Simulation summary

formula, space group, functional, remark, result
CaPbBi4Nb4O18, Cm, DFT-HSE06, -, total magnetic moment 0.00 μB per formula unit
rhombohedral CuGaCr2Se6, #146, DFT (LDA), another spin order may be lower, total spin moment per formula unit 4.33 μB
TiPN3, Cc, DFT-r2SCAN, -, total magnetic moment per formula unit 0.00 μB
VP2O7, P21, DFT-PBE, -, magnetic moment per formula unit 1.0 μB
orthorhombic Hf2ZnSb2, #71, DFT-r2SCAN, -, magnetic moment 0.00 μB/formula unit
Eu2VF8, P-1, r2SCAN+U, -, total spin moment 15.00 μB per formula unit
trigonal CoIr, #156, DFT-r2SCAN, another spin order may be lower, total magnetic moment 2.14 μB per formula unit
tetragonal MnPtCu2, #139, DFT-HSE06, -, net moment 4.53 μB/formula unit
Ti4NbOs, C2/m, DFT-r2SCAN, the magnetic order is undecided, net magnetic moment 0.22 μB/formula unit
rhombohedral Gd2Ir6Cu6Zn5, #166, DFT-r2SCAN, -, total magnetic moment 14.08 μB per formula unit
orthorhombic YCo2P2, #69, r2SCAN+rVV10, another spin order may be lower, total magnetic moment 1.59 μB per formula unit
rhombohedral KTl2Au3Te3, #167, DFT-r2SCAN, -, total magnetic moment 0.00 μB per formula unit
orthorhombic bismuth orthoborate, #62, DFT-r2SCAN, -, total spin moment 0.00 μB per formula unit
Y3SnN2, P63/mmc, DFT-r2SCAN, -, net magnetic moment 0.00 μB/formula unit
orthorhombic AlRuO4, #65, DFT-r2SCAN, -, magnetic moment per formula unit 0.00 μB
Zr6C2N, C2/m, DFT-r2SCAN, -, net magnetic moment 0.00 μB per formula unit
tetragonal TiCu2Al, #123, DFT-r2SCAN, another spin order may be lower, total spin moment 0.95 μB/formula unit
Fe3CoBe16Si4, P-43m, DFT-r2SCAN, -, magnetic moment per formula unit 1.00 μB
orthorhombic CaPd3Ge2, #74, DFT-r2SCAN, -, magnetic moment 0.00 μB/formula unit
cubic CaNdZnTaO6, #216, LAK, another spin order may be lower, total magnetic moment 3.18 μB/formula unit
orthorhombic AcAl3, #63, DFT-r2SCAN, -, total magnetization per formula unit 0.00 μB
trigonal Fe2Ni, #164, DFT-PBEsol, -, magnetic moment per formula unit 5.92 μB
monoclinic Cs3VO(CO3)(O2)2, #8, r2SCAN+rVV10, -, magnetic moment per formula unit 0.00 μB
rhombohedral Bi2Se2S, #166, r2SCAN+D4, -, magnetic moment 0.00 μB per formula unit
tetragonal YMnPt6, #123, DFT-r2SCAN, -, total magnetization per formula unit 4.76 μB
orthorhombic Tl2HgO2, #58, r2SCAN+rVV10, -, total magnetic moment 0.00 μB per formula unit
monoclinic MgBeVN3, #9, DFT-r2SCAN, -, total magnetic moment 0.00 μB per formula unit
tetragonal Mg2GdAu, #139, PBEsol+SOC, -, total magnetic moment 0.00 μB/formula unit
orthorhombic Zr3Ni3InSb2, #44, DFT (LDA), -, total spin moment 0.00 μB per formula unit
hexagonal EuAg5, #191, DFT-r2SCAN, -, total magnetic moment 7.3 μB/formula unit
tetragonal CrFeGa2, #123, optB86b-vdW, -, total spin moment 0.00 μB/formula unit
Ti4NbN4, P3m1, DFT-r2SCAN, -, magnetic moment 0.00 μB/formula unit